Simulation summary

zinc tantalum oxide ZnTa2O6 (space group P4_2/mnm, No. 136) by PBEsol => unit cell volume 206.5 Å³, number of formula units Z 2
YB4 (space group P4/mbm) by r2SCAN => cell volume V 202.8 Å³, number of atoms in the cell 20
fluorite-type SiO2 by PET-OMat-S (machine-learned potential) => conventional cell volume (12 atoms) 96.41 Å³
tin lead chloride SnPbCl4 (space group P-1, No. 2) by r2SCAN => unit-cell volume 359.7 Å³, number of formula units Z 2
hafnium tin oxide HfSnO4 (space group I4_1/amd, No. 141) by r2SCAN+SOC => unit cell volume (Z = 4) 311.4 Å³
tantalum zinc carbide Ta2ZnC (space group P6_3/mmc, No. 194) by r2SCAN => conventional cell volume (Z = 2) 113.8 Å³
C13H10N4O5 (space group C2) by MACE-MPA-0+D3(BJ) (machine-learned potential) => unit cell volume (64 atoms) 652.6 Å³
potassium mercury oxide K6Hg3O (space group C2/m, No. 12) by PBEsol => cell volume 726.2 Å³, number of atoms in the cell 20, volume per atom 36.31 Å³
barium strontium calcium nitride BaSrCa2N8 (space group P2, No. 3) by PBEsol => unit-cell volume 172.7 Å³, number of formula units Z 1
Ti3S2Se2Te2 (space group C2/m, No. 12) by LDA => unit cell volume 390.5 Å³, number of formula units Z 2
sodium magnesium chloride Na2MgCl4 (space group Pbam, No. 55) by r2SCAN+rVV10 => conventional cell volume 303.9 Å³, number of atoms in the cell 14
Sc2OsCu (space group Fm-3m) by r2SCAN => volume of the unit cell (Z = 4) 265.1 Å³, volume per atom 16.57 Å³
Ca-Mg-Ni compound CaMgNi (space group P-62m, No. 189) by r2SCAN => cell volume 188.1 Å³, number of formula units Z 3
Sr8Ta15PO48 (space group P1) by r2SCANh => unit cell volume 925.9 Å³, number of formula units Z 1, volume per atom 12.86 Å³
mercury barium copper oxide HgBa2CuO4 (space group P4/mmm, No. 123) by PBEsol => volume of the unit cell (Z = 1) 143.8 Å³
barium manganese beryllium arsenide BaMnBeAs2 (space group I-4m2, No. 119) by r2SCAN => cell volume (10 atoms) 216.8 Å³
W2CoNiSi2 (space group P21/m) by r2SCAN => cell volume V 144.5 Å³, number of formula units Z 2
hafnium niobium gallium nitride Hf3NbGa2N2 (space group P3m1, No. 156) by PBEsol => volume of the unit cell 118.5 Å³, number of atoms in the cell 8
strontium iron oxide Sr2FeO3 (space group Immm, No. 71) by HISS (remark: doubtful) => volume of the unit cell (12 atoms) 178.4 Å³
potassium sodium gallium oxide KNa4GaO4 (space group Pbca, No. 61) by r2SCAN => unit-cell volume 1156 Å³, number of formula units Z 8, volume per atom 14.45 Å³
silver rhodium titanium sulfide Ag2Rh2TiS6 (space group C2/m, No. 12) by r2SCAN => unit cell volume (22 atoms) 412.1 Å³
BaSrGa4 (space group F-43m) by r2SCAN => conventional cell volume (24 atoms) 571.9 Å³, volume per atom 23.83 Å³
Ca3Al2Si4 (space group P-3m1) by r2SCAN => cell volume V 195.5 Å³, number of formula units Z 1, volume per atom 21.72 Å³
titanium germanide Ti8Ge (space group I4/mmm, No. 139) by MACE-MPA-0 (machine-learned potential) (remark: doubtful: it relaxed to a cell whose proportions differ from the given one's by over 8%) => volume of the unit cell (18 atoms) 299.4 Å³, volume per atom 16.63 Å³
TiSi4C5 (space group I-4, No. 82) by r2SCAN => unit cell volume (Z = 2) 217.6 Å³, volume per atom 10.88 Å³
face-centered cubic Pd by r2SCAN => unit cell volume 59.89 Å³, number of atoms in the cell 4, volume per atom 14.97 Å³
Nb-Mo compound Nb3Mo2 (space group I4/mmm, No. 139) by r2SCAN => unit-cell volume (10 atoms) 169.3 Å³
Al7PSb6 (space group I-4m2) by r2SCAN => unit cell volume 786.5 Å³, number of atoms in the cell 28, volume per atom 28.09 Å³
scandium gallium aluminum oxide Sc2GaAlO6 (space group R-3, No. 148) by HSE06 => unit cell volume (hexagonal axes) 306.9 Å³, number of formula units Z 3
lanthanum gallium aluminum chloride La3Ga2Al2Cl (space group Cm, No. 8) by MACE-MPA-0 (machine-learned potential) => unit cell volume (32 atoms) 793.3 Å³
trigonal Te (space group P3121) by LDA => volume of the conventional unit cell 94.27 Å³, number of atoms in the cell 3, volume per atom 31.42 Å³
Bi7SbSe12 (space group Pm, No. 6) by PET-OMat-S+D3(BJ) (machine-learned potential) => unit cell volume 544.1 Å³, number of formula units Z 1, volume per atom 27.20 Å³